TlSbTe2 (space group R3m); r2SCAN; unit cell volume (hexagonal axes): 416.4 Å³; number of formula units Z: 3; volume per atom: 34.70 Å³
monoclinic AgS2Sb (space group P2/c); HSE06; unit cell volume (Z = 4): 358.9 Å³
In2GaAl3Sb5As (space group Cm); PBEsol; unit cell volume: 714.2 Å³; number of formula units Z: 2
rhombohedral LiNbS3 (space group R-3); MACE-MPA-0 (machine-learned potential); unit cell volume (hexagonal axes, 30 atoms): 599.5 Å³
monoclinic BiBr6Rh (space group C2); HSE06+D3(BJ); unit cell volume: 475.2 Å³; number of atoms in the cell: 16
AlCHf2 MAX phase (space group P6_3/mmc); optB86b-vdW; unit cell volume (8 atoms): 132.0 Å³
rhombohedral As2B5P3 (space group R3m); GFN1-xTB (tight binding); unit cell volume (hexagonal axes, 30 atoms): 372.0 Å³; volume per atom: 12.40 Å³
CdZnO2 (space group R3m); PBEsol; unit cell volume (hexagonal axes): 164.1 Å³; number of atoms in the cell: 12